Calculations on tetragonal holmium titanium germanide (HoTiGe) (space group P4/nmm, no. 129) with PBEsol yield a conventional cell volume of 122.6 Å³, a number of atoms in the cell of 6 and a volume per atom of 20.44 Å³.

Calculations on hexagonal silicon dioxide (SiO2) (space group P6222, no. 180) with PBEsol yield a conventional cell volume (9 atoms) of 124.7 Å³ and a volume per atom of 13.86 Å³.

With PBE, we obtain for hexagonal Cr-Mn-In compound CrMn4In (space group P63mc, no. 186) a conventional cell volume (12 atoms) of 153.4 Å³.

With r2SCAN, we obtain for rock-salt rubidium chloride a conventional cell volume of 286.6 Å³ and a number of atoms in the cell of 8.

With r²SCAN+rVV10, we obtain for orthorhombic HgCTe (space group Pmma, no. 51) a conventional cell volume (6 atoms) of 123.3 Å³.

Calculations on Y3Ag2Ga (space group P4/mmm) with PET-OMat-S (machine-learned potential) yield a conventional cell volume of 142.5 Å³ and a number of atoms in the cell of 6.

With PET-MAD-S 1.6 (machine-learned potential), we obtain for Mg2Zn5S4Se3 (space group R3m) a conventional cell volume (hexagonal axes, 42 atoms) of 915.8 Å³.

With PBE, we obtain for orthorhombic palladium nickel germanide (PdNiGe2) (space group Pmn21, no. 31) a conventional cell volume of 124.0 Å³ and a number of atoms in the cell of 8.

With LDA, we obtain for monoclinic LaBS3 (space group C2/m, no. 12) a conventional cell volume of 365.3 Å³ and a number of atoms in the cell of 20.

With r2SCAN, we obtain for orthorhombic Hf-Rh-Co compound Hf3RhCo2 (space group Cmmm, no. 65) a conventional cell volume of 190.8 Å³ and a number of formula units Z of 2.

With GFN1-xTB (tight binding), we obtain for orthorhombic tungsten zirconium molybdenum selenide (WZr2MoSe8) (space group Pmm2, no. 25) (remark: doubtful: it relaxed to a cell whose proportions differ from the given one's by over 8%) a conventional cell volume of 258.7 Å³ and a number of formula units Z of 1.

With r2SCAN, we obtain for orthorhombic strontium hafnium oxide (SrHf2O5) (space group Cmmm, no. 65) a conventional cell volume (16 atoms) of 219.8 Å³.

With r2SCAN, we obtain for orthorhombic Co-Ni-In compound CoNi14In (space group Amm2, no. 38) a conventional cell volume (32 atoms) of 355.5 Å³ and a volume per atom of 11.11 Å³.

Calculations on orthorhombic Lu-Ni compound LuNi (space group Pnma, no. 62) with AM05 yield a conventional cell volume of 144.1 Å³ and a number of atoms in the cell of 8.

With r2SCAN, we obtain for LaAg2Zn3 (space group P6/mmm) a conventional cell volume (Z = 1) of 115.1 Å³.

Calculations on monoclinic yttrium gallium aluminum nitride (YGa3Al2N6) (space group Cm, no. 8) with rev-vdW-DF2 yield a conventional cell volume of 295.9 Å³ and a number of atoms in the cell of 24.